Computed values

In2B3N2Sb3 in Imm2 was studied in r²SCAN+SOC (remark: doubtful), where its density of states N(E) averaged over approximately EF ± 0.2 eV equals 0.261 states/eV per atom.